DFT results

- ZnInAl (space group Pm): r²SCAN volume 20.2 Å³ per atom
- C34H20 (space group C2): r2SCAN+rVV10 ΔE<sub>hull</sub> 336 meV/atom, cohesive energy per atom 5.50 eV per atom, mass per unit volume 1.22 g cm⁻³
- InLaBa<sub>3</sub>Se<sub>6</sub> (space group R-3c): r2SCAN+rVV10 root-mean-square displacement of Ba along one axis at 0 K 0.041 Å, root-mean-square displacement of La along one axis at 0 K 0.037 Å, root-mean-square displacement of In along one axis at 0 K 0.040 Å, root-mean-square displacement of Se along one axis at 0 K 0.045 Å
- Pu<sub>2</sub>CdTl<sub>3</sub>S<sub>6</sub> (space group C2/m): HSE06 calculated minimum direct band gap 0.42 eV
- C<sub>3</sub>H<sub>14</sub>FGe<sub>2</sub>InN<sub>2</sub>O<sub>7</sub> (space group P-1): r2SCAN+rVV10 H–O nearest-neighbor distance 0.97 Å, N–H nearest-neighbor distance 1.02 Å, H–C nearest-neighbor distance 1.09 Å, Ge–O nearest-neighbor distance 1.70 Å, Ge–F nearest-neighbor distance 1.75 Å, In–O nearest-neighbor distance 2.12 Å
- Sc<sub>3</sub>O (space group P6<sub>3</sub>22): r²SCAN volume 18.0 Å³ per atom
- Gd<sub>3</sub>EuS<sub>4</sub> (space group R-3m): r²SCAN bulk modulus B<sub>0</sub> 83 GPa
- C<sub>10</sub>H<sub>10</sub>Cl<sub>4</sub>CuN<sub>2</sub>S (space group P-1): r2SCAN+rVV10 ΔE<sub>hull</sub> 201 meV/atom, cohesive energy per atom 4.59 eV per atom, mass per unit volume 1.92 g cm⁻³
- ordered Cd<sub>0.5</sub>Hg<sub>0.5</sub>S (space group I-42d), under biaxial strain of +0.5% in the (100) plane: HSE06 calculated bandgap energy 1.19 eV
- Ca<sub>3</sub>Ba<sub>3</sub>As<sub>4</sub>P<sub>2</sub> (space group P-62m), temperature: 300 K: r2SCAN+rVV10 wavenumber below which modes carry 50% of the heat in a polycrystal with 100 nm grains 46 cm-1, wavenumber below which modes carry 90% of the heat in a polycrystal with 100 nm grains 107 cm-1
- CdSiF<sub>6</sub> (space group Fm-3m): PBEsol lowest optical-branch frequency at the BZ center (negative for an imaginary mode) -60.01 cm-1, mean electronic dielectric constant ε<sub>∞</sub> 2.007, direction-averaged n(0) 1.417, birefringence Δn (n<sub>e</sub> − n<sub>o</sub>) 0.000
- GeSbS (space group Pnna), conduction-band electrons: r2SCAN+SOC Seebeck coefficient at 600 K and a carrier concentration of 1e+18 cm⁻³ -642 μV K⁻¹, Seebeck coefficient at 600 K and a carrier concentration of 1e+19 cm⁻³ -444 μV K⁻¹, Seebeck coefficient at 600 K and a carrier concentration of 1e+20 cm⁻³ -253 μV K⁻¹, Seebeck coefficient at 600 K and a carrier concentration of 1e+21 cm⁻³ -91 μV K⁻¹
- ZrC(001) (rock salt type) with a CoAl(110) overlayer: r2SCAN+rVV10 work of interfacial separation per unit area 2.61 J/m^2, effective work of adhesion min(W<sub>sep</sub>, 2γ_metal) 2.61 J/m^2, Young's contact angle 91.3 °, interfacial separation 2.11 Å
- orthorhombic ReO<sub>2</sub>: r²SCAN average QTAIM atomic volume of Re 10.4 Å3, average QTAIM atomic volume of O 10.4 Å3
- Li6Nb5SbF36 (space group P3): r2SCAN+rVV10 mass per unit volume 3.90 g cm⁻³, ΔE vs. competing phases 35 meV/atom, cohesive energy per atom 4.87 eV per atom
- AlMgTlI<sub>2</sub>Br<sub>4</sub> (space group C2): PET-OMAD-S+D3(BJ) (machine-learned potential) (remark: without LO-TO splitting) top zone-centre optical mode 318 cm-1
- CuAl5Se8 (space group C2): r²SCAN G 27.2 GPa, Young's modulus 68.1 GPa, Poisson's ratio 0.25, mass per unit volume 4.12 g cm⁻³, bulk modulus of elasticity 45.4 GPa, A<sub>U</sub> 0.84
- Al<sub>3</sub>Ho<sub>2</sub>Ge<sub>4</sub> (space group Cmce): r²SCAN L* (CIELAB colour) 83, CIE 1976 a* coordinate 0.00, b* value 1, chroma C* 1
- PdRb<sub>2</sub>PoO<sub>6</sub> (space group P-3m1): r2SCAN shifted to the HSE06 gap direct-transition absorption onset at α = 1 × 10⁴ cm⁻¹ 3.53 eV, calculated blueshift of the absorption onset from the bandgap 0.35 eV, direct-transition absorption onset at α = 10 × 10⁴ cm⁻¹ 3.94 eV, α at 589 nm (direct transitions only) 0.00 per μm, maximum theoretical PV efficiency for a 0.5-micrometer-thick absorber (direct absorption only) 1.2 %
- Y2Rh4Ga3 (space group Cmce): r²SCAN width of the hyperbolic region 0.00 eV, average interband ε₂ between 800 and 2500 nm 43
- Cu<sub>4</sub>BaP<sub>2</sub> (space group C2/m), (110) face, 7.6 Å thick film: MS0 WF 4.40 eV
- Tl<sub>2</sub>KCl<sub>3</sub> (space group Immm): r2SCAN+rVV10 ΔE<sub>hull</sub> 25 meV/atom, cohesive energy per atom 3.14 eV per atom, mass per unit volume 4.86 g cm⁻³, ΔE<sub>f</sub> with SOC -1.488 eV per atom
- RbSmSe<sub>2</sub>(0001)/Bi<sub>2</sub>Te<sub>3</sub>(0001) interface: r2SCAN+rVV10 interface separation energy 0.24 J/m^2, minimum interfacial distance 3.80 Å
- MgZr2Se4 (space group P2/m): r²SCAN main component V<sub>zz</sub> of the EFG tensor at Mg -0.87 ×10²¹ V/m², (V<sub>xx</sub> − V<sub>yy</sub>)/V<sub>zz</sub> at the Mg site 0.28, magnitude of e²qQ/h at the Mg site 4.16 MHz, highest Mg NQR frequency 1.23 MHz
- melt-quenched amorphous Hf<sub>0.56</sub>Al<sub>0.44</sub>O<sub>1.78</sub>: r2SCAN+rVV10 (remark: a learned potential made the glass; this method failed its lab check; its conductivities tend to be low) Allen–Feldman thermal conductivity κ<sub>AF</sub> at room temperature 0.904 W m-1 K-1, thermal diffusivity coefficient at room temperature 0.351 mm²/s
- CaB<sub>5</sub>O<sub>7</sub>F<sub>3</sub> (space group Cmc2<sub>1</sub>): r²SCAN (remark: signs depend on the cell's orientation) e15 coefficient 0.10 C/m2, e24 coefficient -0.02 C/m2, e31 coefficient -0.07 C/m2, e32 coefficient 0.19 C/m2, e33 coefficient 0.40 C/m2
- GaPdRh (space group I4mm): r²SCAN number of 4d electrons per rhodium atom in filled states 8.4, Rh 4d-band center vs. E<sub>F</sub> (occupied states) -2.20 eV, number of 4d electrons per palladium atom in filled states 9.3, Pd 4d-band center vs. E<sub>F</sub> (occupied states) -3.11 eV, number of 4s electrons per gallium atom in filled states 1.0, Ga 4s-band center vs. E<sub>F</sub> (occupied states) -7.55 eV
- BeCu<sub>2</sub>SiS<sub>4</sub> (space group I-42m), Cu-site Mg: HSE06 charge-state transition level (+/−) referenced to the VBM 2.19 eV, charge-state transition level (+/−) under the CBM 0.52 eV
- Ga<sub>4</sub>Mn (space group Im-3m): r²SCAN magnetic moment per atom 0.00 μB per atom
- U<sub>2</sub>AgTl<sub>3</sub>Te<sub>6</sub> (space group C2/m): r2SCAN+rVV10 magnetic moment per atom 0.33 μB per atom
- Hf<sub>3</sub>PN<sub>6</sub> (space group Cmc2<sub>1</sub>): r²SCAN average interband ε₂ between 800 and 2500 nm 3.3
- trirutile MgSb<sub>2</sub>O<sub>6</sub>, conduction-band electrons: r2SCAN+SOC Seebeck coefficient at 600 K and a carrier concentration of 1e+18 cm⁻³ -432 μV K⁻¹, Seebeck coefficient at 600 K and a carrier concentration of 1e+19 cm⁻³ -240 μV K⁻¹, Seebeck coefficient at 600 K and a carrier concentration of 1e+20 cm⁻³ -85 μV K⁻¹